compound, space group, functional, remark, result
La3In2Ge, No. 164, PET-MAD-S 1.6 (machine-learned potential), -, unit cell volume 173.0 Å³; number of atoms in the cell 6; volume per atom 28.83 Å³
Ge2OS, P21, r²SCAN+D4, -, unit cell volume (Z = 2) 157.4 Å³; volume per atom 19.68 Å³
BaZnS2, No. 152, DFT (r2SCAN), -, unit cell volume 325.3 Å³; number of atoms in the cell 12
CaMgPt2Ga4, No. 38, DFT (r2SCAN), -, unit cell volume 286.6 Å³; number of atoms in the cell 16
HgNO3, No. 160, DFT (r2SCAN), -, unit cell volume (hexagonal axes) 207.3 Å³; number of formula units Z 3
La2SeS2, No. 62, hybrid DFT (HSE06), -, unit cell volume (20 atoms) 521.8 Å³
SnPbSeTe, No. 123, DFT (r2SCAN), -, unit cell volume 124.5 Å³; number of atoms in the cell 4; volume per atom 31.13 Å³
RuRh2, No. 164, PET-OMat-S (machine-learned potential), -, unit cell volume (Z = 1) 41.86 Å³; volume per atom 13.95 Å³
LuTi3N4, P63/mmc, DFT (PBEsol), -, unit cell volume (Z = 2) 160.9 Å³
LiCa2CuSeS2, No. 166, DFT (r2SCAN), -, unit cell volume (hexagonal axes) 847.6 Å³; number of atoms in the cell 42
LuOAt, No. 59, r²SCAN+D4, -, unit cell volume (6 atoms) 161.0 Å³; volume per atom 26.83 Å³
Cr2FeGa, F-43m, mBEEF, doubtful, unit cell volume 201.7 Å³; number of formula units Z 4
Li2Sc2Zr5N8, No. 164, DFT (r2SCAN), -, unit cell volume (17 atoms) 193.5 Å³
CdInAsTe, No. 31, r²SCAN+rVV10, -, unit cell volume (Z = 2) 249.1 Å³; volume per atom 31.14 Å³
ordered PbHf0.5Ti0.5O3, No. 25, DFT (PBEsol), -, unit cell volume (10 atoms) 134.1 Å³
ScMnPd4, No. 216, DFT (PBEsol), -, unit cell volume (24 atoms) 389.4 Å³
Ni2SbTe2, No. 194, r²SCAN+rVV10, -, unit cell volume 208.3 Å³; number of atoms in the cell 10
YSn, Cmcm, mBEEF, -, unit cell volume 218.6 Å³; number of formula units Z 4
Te3Se5, No. 221, DFT (PBEsol), -, unit cell volume (8 atoms) 201.3 Å³
BeHgSi2As4, I-4, MACE-MPA-0 (machine-learned potential), -, unit cell volume (Z = 2) 354.2 Å³; volume per atom 22.14 Å³
Ga2BSb3, Cc, PET-MAD-S 1.6 (machine-learned potential), -, unit cell volume 592.2 Å³; number of formula units Z 4
Cu3BiSe4, P-43m, DFT (PBEsol), -, unit cell volume 183.0 Å³; number of atoms in the cell 8
Li8Cu, No. 139, PET-OMat-S (machine-learned potential), -, unit cell volume 315.0 Å³; number of formula units Z 2; volume per atom 17.50 Å³
HfS3, No. 11, r²SCAN+rVV10, -, unit cell volume 163.5 Å³; number of formula units Z 2